First-principles data

We ran r²SCAN with HSE06's shift on amorphous Ge26Se43Te31 (remark: a learned potential made the glass; this method failed a lab check: Tauc gap, between like materials) and found that its calculated optical band gap (Tauc) is 1.152 eV.
When Si<sub>0.66</sub>Al<sub>0.17</sub>B<sub>0.17</sub>O<sub>0.66</sub>N<sub>0.78</sub> glass is calculated with r²SCAN with HSE06's shift (remark: a learned potential made the glass), the calculated optical band gap (Tauc) is 5.107 eV and the real part of the refractive index at 633 nm is 1.800.
We ran r²SCAN with HSE06's shift on amorphous Al66Si34 oxide (remark: a learned potential made the glass) and found that its calculated optical band gap (Tauc) is 5.93 eV and its real part of the refractive index at 633 nm is 1.620.
We ran r²SCAN with HSE06's shift on Ge<sub>9</sub>Te<sub>53</sub>S<sub>38</sub> glass (at.%) (remark: a learned potential made the glass; this method failed a lab check: Tauc gap, between like materials) and found that its calculated optical band gap (Tauc) is 0.798 eV.